Simulation summary

According to rVV10, AcHNaSb (P-6m2) (uniaxially strained by +1% along [0001]) has a lowest zone-center optical phonon frequency (negative if imaginary) of 61.41 1/cm. According to r2SCAN+rVV10, glassy SiYAlMgOxNy (Si:Y:Al:Mg = 73:11:10:6, O:N = 80:20) (remark: a learned potential made the glass) has a harmonic phonon specific heat at 100 K of 0.226 J/g·K, a harmonic phonon specific heat at 150 K of 0.369 J/g·K, a harmonic phonon specific heat at 200 K of 0.491 J/g·K, a harmonic phonon specific heat at 250 K of 0.591 J/g·K, a harmonic phonon specific heat at 300 K of 0.675 J/g·K and a harmonic phonon specific heat at 400 K of 0.798 J/g·K.